DFT results

HSE06 predicts that Ga<sub>2</sub>Se<sub>2</sub>Te [#109] has a cell volume of 586.7 Å³ and a number of formula units Z of 4.
PET-OMAD-S (machine-learned potential) predicts that AuCu<sub>4</sub>InSn<sub>2</sub> [#25] has a volume of the unit cell (8 atoms) of 141.4 Å³.
PET-MAD-S 1.6 (machine-learned potential) predicts that Ga<sub>2</sub>AlP<sub>3</sub> [#156] has a cell volume (6 atoms) of 122.0 Å³.
PET-OMat-S (machine-learned potential) gives SrRh<sub>2</sub>Ge<sub>2</sub> [#139] a unit cell volume (10 atoms) of 195.8 Å³.
r²SCAN gives Sc<sub>2</sub>ZrGa [#62] a conventional cell volume of 357.8 Å³ and a number of formula units Z of 4.
r²SCAN predicts that zircon-type ScVO<sub>4</sub> has a cell volume V (Z = 4) of 283.4 Å³.
r2SCAN+rVV10 gives P<sub>4</sub>Se<sub>3</sub> [#160] a volume of the conventional unit cell (hexagonal axes, 21 atoms) of 553.1 Å³.
SevenNet-0 (machine-learned potential) gives HfSTe [#216] a unit-cell volume (Z = 16) of 1370 Å³.
r²SCAN gives ZnMnSn [#129] (remark: not the ground state) a conventional cell volume (6 atoms) of 109.5 Å³.
r2SCAN+U+rVV10 predicts that CoSbO<sub>2</sub>Br [#11] has a unit-cell volume (10 atoms) of 167.7 Å³.
r²SCAN gives ScRhSi<sub>2</sub> [#62] a volume of the conventional unit cell of 241.8 Å³ and a number of atoms in the cell of 16.
PET-MAD-S 1.6 (machine-learned potential) predicts that TlInS [#63] has a volume of the conventional unit cell (12 atoms) of 332.4 Å³.
PBEsol gives Mn<sub>3</sub>FePt<sub>5</sub>Ni<sub>7</sub> [#3] a unit-cell volume of 198.4 Å³ and a number of atoms in the cell of 16.
AFQMC gives BeO [#216] a volume of the conventional unit cell (Z = 4) of 55.49 Å³ and a volume per atom of 6.936 Å³.
PET-MAD-S 1.6 (machine-learned potential) predicts that Rb<sub>2</sub>InBiBr<sub>4</sub>Cl<sub>2</sub> [#1] has a volume of the conventional unit cell (10 atoms) of 378.4 Å³.
SCAN predicts that rocksalt BaTe [#225] has a cell volume (8 atoms) of 351.4 Å³.
PBEsol predicts that ZrGeTe [P4/nmm] has a conventional cell volume (Z = 2) of 126.3 Å³.
r2SCAN+SOC gives WZrC<sub>2</sub> [#166] a unit-cell volume (hexagonal axes, 12 atoms) of 137.8 Å³ and a volume per atom of 11.48 Å³.
PBEsol predicts that Li<sub>2</sub>CuSbS<sub>4</sub> [#82] has a unit cell volume of 328.0 Å³, a number of atoms in the cell of 16 and a volume per atom of 20.50 Å³.
PBEsol predicts that AuSn3 [Pm-3m] has a unit cell volume of 95.74 Å³ and a number of atoms in the cell of 4.
HSE06 predicts that Li2MgI4 [Imma] has a conventional cell volume (28 atoms) of 850.1 Å³ and a volume per atom of 30.36 Å³.
r2SCAN+rVV10 predicts that KAgI<sub>2</sub> [#62] has a volume of the unit cell of 596.5 Å³ and a number of formula units Z of 4.
TPSS gives GaN a cell volume V (Z = 2) of 46.44 Å³ and a volume per atom of 11.61 Å³.
r²SCAN predicts that SrMg<sub>2</sub>As<sub>2</sub> [#164] has a volume of the unit cell of 125.1 Å³ and a number of atoms in the cell of 5.